DFT results

[r²SCAN] C₁₄H₁₂F₁₂I₂N₂ (P1̄), P = 2 GPa (remark: doubtful): electron band mass = 7.17 m_e
[r2SCAN+rVV10] LaIn2GaBr6 (R3): electron band mass = 2.70 m_e
[PBEsol] BeSe (P63/mmc), at 8 GPa: electron band mass = 0.42 m_e
[r²SCAN] Ca₂CmO₄ (Pbam): electron band mass = 2.90 m_e
[r²SCAN] Pb6SiO8 (F-43m): electron band mass = 0.46 m_e
[r²SCAN] CsRbAgCuTe2 (P3m1), 1 + 1 superlattice: electron band mass = 0.12 m_e
[r2SCAN+U] Cs2CaMnF6 (Fm-3m): electron band mass = 0.47 m_e
[r²SCAN] VAgO₂F₂ (P2₁/m): electron band mass = 2.50 m_e
[HLE17] In₇NP₆ (I4̄m2): electron band mass = 0.06 m_e
[r2SCAN+rVV10] Tl₂KCsTe₂ (P3̄m1): electron band mass = 0.46 m_e
[r2SCAN+rVV10] Sn₂Cs₃Cl₇ (I4/mmm): electron band mass = 0.34 m_e
[r²SCAN] Cs₂W₃O₁₂Te (P6₃): electron band mass = 3.80 m_e
[r2SCAN+U] Tl3Zn2MnF9 (P-3m1): electron band mass = 0.52 m_e
[r²SCAN] IrLaF₆ (P3̄1c): electron band mass = 8.90 m_e
[PBEsol] CdZn₃STe₃ (Cm): electron band mass = 0.09 m_e
[r2SCAN+rVV10] MgBa₂As₂ (Ibam): electron band mass = 0.39 m_e